At the vdW-DF2 level, chalcopyrite silver indium sulfide (I-42d, No. 122) shows a cell volume V (Z = 4) of 440.5 Å³.
According to r2SCAN, Hg2Mo2NiIr3 (I4mm, No. 107) has a cell volume V (16 atoms) of 248.8 Å³ and a volume per atom of 15.55 Å³.